When CaNb2O4 (space group Pnma) is calculated with r2SCAN meta-GGA, the E_f is -2.7 eV/atom.
When a cubic RuAl (110) contact on trigonal Si3N4 (10-10) is calculated with r2SCAN+rVV10 with HSE06 band edges (remark: this method failed a lab check: a barrier's change between two metals on one substrate), the φBn is 4.01 eV and the φBp is 2.14 eV.